Computed values

- La3Ni3Au3Sn5Sb in #1, two dopants in close proximity: PET-OMat-S (machine-learned potential) pair interaction energy (negative = attractive) 0.012 eV
- Zr4IrPt7Ag4 in C2/m, close pair: HSEsol (remark: doubtful: it includes the strain energy of another functional's geometry) pair interaction energy (negative = attractive) 0.002 eV
- La6Rh10Pt2Ga3As9 in #3, distant pair: HSE06 hybrid DFT (remark: doubtful: it includes the strain energy of another functional's geometry) pair interaction energy (negative = attractive) -0.502 eV